Simulation summary

[r2SCAN] Na3Pu2F12 (P1) (remark: the magnetic order is undecided): net magnetic moment per f.u. = 7.00 μ_B
[r2SCAN] Fe6CoGe (Fm-3m): net magnetic moment per f.u. = 17.90 μ_B
[r²SCAN+rVV10] Rb2MgSnTe4 (I-42m): net magnetic moment per f.u. = 0.00 μ_B
[r2SCAN] Ag2Cr2SnS6 (C2/m): net magnetic moment per f.u. = 0.00 μ_B